crystal & symmetry & case & functional & remark & result \\
\hline
calcium magnesium tungstate & P2₁/c & Ca_Mg & r²SCAN with HSE06 band edges & further charges may be stable & zero-phonon line for electron capture in charge state +1 3.77 eV; Franck–Condon shift for electron capture at charge +1 1.45 eV; avg. phonon energy (e⁻ capture at q = +1) 54 meV; HR factor S, lower limit (e⁻ capture, charge state +1) 26.7; classical ΔEb for nonradiative electron capture at charge +1 0.92 eV; vertical emission energy for radiative electron capture by the +1 state 2.32 eV \\
TiSi2C3 & P3m1 & - & GGA-PBEsol & - & average volume per atom 11.2 A^3/atom \\
η-Hf3N2 & R-3m & - & r²SCAN & - & crystallographic density Dx 13.53 g/cc; E_hull (compound itself excluded from the hull) -27 meV atom⁻¹; cohesive energy per atom 7.40 eV atom⁻¹; DOS at EF 0.25 per eV per atom \\
Zn₂Sr₃Ba₂ & Cmmm & - & r²SCAN & - & 5p orbital population per Ba atom (occupied states) 6.0; occupied Ba 5p band centre relative to EF -14.47 eV; 3d orbital population per Zn atom (occupied states) 10; occupied Zn 3d band centre relative to EF -7.13 eV \\